Calculated properties

According to r2SCAN+rVV10 with HSE06 band edges, a vacant scandium site in ScSr3P3 (#14) (in the growth that favours it most) has a defect formation enthalpy with the Fermi energy at midgap of 3.01 eV.

At the r²SCAN level, BiSn4Mg8 (#221) shows a calculated VBM–CBM gap of 0.00 eV.

At the HSE06 level, KAg3CdC6N6 (P312) (+1% biaxial strain in the (0001) plane) shows a calculated VBM–CBM gap of 3.54 eV.

According to r2SCAN+rVV10, the (3 0 1) surface plane of trinickel boride (#62) (no spin) has a surface energy of 3.06 J/m^2.

At the r²SCAN level, In2Cu5Sr (#71) shows a 4d-projected local density of states at the Fermi level per eV per strontium atom of 0.45, a 3d-projected local density of states at the Fermi level per eV per copper atom of 0.083, a 5s-projected local density of states at the Fermi level per eV per indium atom of 0.078 and a 5p-projected local density of states at the Fermi level per eV per indium atom of 0.52.

According to r2SCAN+rVV10, a film of half-Heusler HoNiSb (110) on cubic silver phosphate (110) has a separation work of 2.90 J/m^2, a shortest nearest-neighbor distance across the interface of 2.07 angstrom and an interface dipole barrier of -1.25 eV.

According to r2SCAN with spin–orbit coupling, Cu3TlSe2 (#12) (remark: The undoped crystal's own electrons and holes change the coefficient by 10 μV/K or more up to 10¹⁹ per cm³ at 300 K, up to 10²⁰ at 600 K and up to 10²⁰ at 900 K, and the second set's often at heavier doping and lower temperature too. Those values, of which some even have their sign reversed, hang on the gap, and on giving electrons and holes the same relaxation time. r2SCAN usually makes a gap too narrow. HSE06 gives these bands a gap of 0.62 eV) has an intrinsic conductivity per unit relaxation time (σ/τ) at room temperature of 0.13 ×10¹⁸ per Ω m s, an intrinsic conductivity per unit relaxation time (σ/τ) at T = 600 K of 1.8 ×10¹⁸ per Ω m s and an intrinsic conductivity per unit relaxation time (σ/τ) at T = 900 K of 5.3 ×10¹⁸ per Ω m s.

At the r²SCAN level, Al5Ag12Ba2 (#166) shows a density of states at the Fermi level of 0.36 per eV per atom.

At the r2SCAN+rVV10 level, VLiRb2Te4 (#70) shows an average partial charge on rubidium by Bader partitioning of 0.80 e, an average partial charge on lithium by Bader partitioning of 0.87 e, an average partial charge on vanadium by Bader partitioning of 1.16 e and an average partial charge on tellurium by Bader partitioning of -0.91 e.

At the r²SCAN level, Ga2Nb3HfC2 (#156) shows a C11 of 323 GPa, a C12 of 99.0 GPa, a C13 of 122 GPa, a C33 of 287 GPa, a C44 of 130 GPa and a C14 of 0.9 GPa.

According to r2SCAN+rVV10, C5H6LiN3O3 (#14) has a hull distance of 141 meV/atom, a crystal binding energy relative to isolated atoms of 4.87 eV per atom and a mass per unit volume of 1.76 g/cm^3.

According to PBEsol, TiVNi (I4mm) (on the lattice of TiNbNi) has a ρλ perpendicular to the c-axis of 11.51 10⁻¹⁶ Ω m² and a ρ0λ along c of 13.24 10⁻¹⁶ Ω m².

According to r²SCAN, the (2 1 1) surface plane of Ta3SiN4 (#221) (top layer a half-occupied layer of Ta2N2, then TaSiN2) has an average surface stress (fxx + fyy)/2 (positive in tension) of 4.1 N/m.

According to r²SCAN, Cu6LuO8 (#225) has a volume-normalised absorption cross-section of a small spherical particle in water over 400–700 nm of 17 μm²/μm³ and a volume-normalised absorption cross-section of a small spherical particle in water over 700–1350 nm of 10 μm²/μm³.

At the rev-vdW-DF2 level, Al2GaBP4 (#160) (+2.4% biaxial strain in the (0001) plane) shows a calculated lowest direct band-gap energy E_dir of 0.799 eV.

According to PBEsol, NbPt3 (P4/mmm) has a heat of formation of -0.45 eV per atom.